In₃Te₄ (space group R3̄m, #166), dilute Al solute by r²SCAN+rVV10 (remark: it replaces In; with a chemical potential of -0.52 eV for the replaced atom) => enthalpy of dissolution of the solute from its elemental form -0.52 eV
graphite (C) (space group P63/mmc), dilute O solute on C's site by r²SCAN+rVV10 => enthalpy of dissolution of the solute from its elemental form 2.98 eV, dissolution enthalpy under solute-saturated conditions 5.05 eV, ΔV on adding the solute -0.3 Å³ per solute atom, vacancy–solute binding energy at the most strongly binding neighbor site 7.03 eV
tetragonal perovskite SrRuO₃ (space group I4/mcm, #140), dilute Ta solute by r2SCAN (remark: it replaces Ru; with a chemical potential of -1.12 eV for the replaced atom) => enthalpy of dissolution of the solute from its elemental form -8.32 eV
bcc W, dilute Ru solute by r2SCAN (remark: it replaces W) => enthalpy of dissolution of the solute from its elemental form 0.96 eV, dissolution enthalpy under solute-saturated conditions 1.02 eV, ΔV on adding the solute -1.9 Å³ per solute atom, vacancy–solute binding energy at the most strongly binding neighbor site 0.57 eV
L12 NiPt₃ (space group Pm3̄m, #221), dilute Mn solute by r2SCAN (remark: it replaces Ni; with a chemical potential of -0.31 eV for the replaced atom) => enthalpy of dissolution of the solute from its elemental form -2.02 eV
HfPdSb (space group Pnma, #62), dilute Cu solute by r2SCAN (remark: it replaces Sb; with a chemical potential of -0.64 eV for the replaced atom) => enthalpy of dissolution of the solute from its elemental form -0.26 eV
NaCl-type ErP, dilute Ta solute by r2SCAN (remark: it replaces Er; with a chemical potential of -3.69 eV for the replaced atom) => enthalpy of dissolution of the solute from its elemental form -1.02 eV
TiW₇ (space group Im3̄m, #229), dilute Al solute by r2SCAN (remark: it replaces W; with a chemical potential of -0.02 eV for the replaced atom) => enthalpy of dissolution of the solute from its elemental form 0.27 eV
D019 WCo3 (space group P63/mmc), dilute Cr solute by r2SCAN (remark: it replaces W; with a chemical potential of 0.0 eV for the replaced atom) => enthalpy of dissolution of the solute from its elemental form 0.69 eV
L12 Ni3Pt (space group Pm-3m), dilute Fe solute by r2SCAN (remark: it replaces Ni; with a chemical potential of -0.05 eV for the replaced atom) => enthalpy of dissolution of the solute from its elemental form -0.65 eV
WC-type NbN (space group P-6m2), dilute W solute by r2SCAN (remark: it replaces Nb; with a chemical potential of -1.63 eV for the replaced atom) => enthalpy of dissolution of the solute from its elemental form -0.09 eV